r2SCAN shifted to the HSE06 gap gives AgCuS3Ti in P21/m a n (E ∥ b, λ = 589 nm) of 3.76, a n(589 nm) at 33° from the a axis of 3.73 and a refractive index at 50° from [001] at a wavelength of 589 nm of 4.22.
r2SCAN with HSE06 band edges gives a Co-for-Sc substitution in O6SbScSr2 in P21/c (remark: further charges may be stable) a charge-state transition level (4+/2+) under the CBM of 5.64 eV, a charge-state transition level (2+/+) under the CBM of 5.14 eV, a charge-state transition level (+/0) referenced to the VBM of 1.05 eV and a charge-state transition level (+/0) under the CBM of 4.66 eV.